Computed values

| Formula | Symmetry | Method | Result |
|---|---|---|---|
| W2Ta | P-3m1 | r2SCAN | unit cell volume (Z = 1) 49.56 Å³ |
| YSc2AlN4 | P2 | PET-OMAD-S+D3(BJ) (machine-learned potential) | unit-cell volume 179.0 Å³; number of atoms in the cell 16 |
| Nb3Mo3Al2 | Pmm2 | MACE-MPA-0 (machine-learned potential) | cell volume V 131.5 Å³; number of formula units Z 1 |
| β-brass (CuZn) | - | PBE | conventional cell volume (Z = 1) 25.91 Å³ |
| double perovskite Sr2ZnTeO6 | I4/m | r2SCAN+U | unit cell volume (Z = 2) 251.2 Å³ |
| Lu3AuN | Pm-3m | r2SCAN | volume of the conventional unit cell (5 atoms) 97.35 Å³; volume per atom 19.47 Å³ |
| LiInC | F-43m | MS2 | unit-cell volume (Z = 4) 155.0 Å³ |
| RbHf2N3 | P-3m1 | r2SCAN | volume of the unit cell (6 atoms) 86.64 Å³ |
| Ta6Ir5Ru3Al2 | I4mm | PET-OMat-S (machine-learned potential) | unit cell volume (Z = 2) 496.4 Å³ |
| MoOCl4 | I4 | r2SCAN+rVV10 | volume of the conventional unit cell 275.6 Å³; number of formula units Z 2 |
| ordered W0.25Mo0.75C | Pmm2 | HSE06 | cell volume V (8 atoms) 81.33 Å³ |
| Zn2Si | Fm-3m | HSE06 | unit cell volume 206.2 Å³; number of formula units Z 4; volume per atom 17.19 Å³ |